Simulation summary

At the r2SCAN+rVV10 shifted to the HSE06 gap level, BaLaCuTe₂Se (space group Cmcm) shows a refractive index at 589 nm (along a) of 3.14, a refractive index at 589 nm (along b) of 3.23 and a refractive index at 589 nm (along c) of 3.11. At the r2SCAN+rVV10 level, KTl₂PbCl₅ (space group Cmc2₁) shows a mean Bader basin volume (K) of 21.0 Å³, a mean Bader basin volume (Tl) of 32.3 Å³, a mean Bader basin volume (Pb) of 24.3 Å³ and a mean Bader basin volume (Cl) of 33.5 Å³.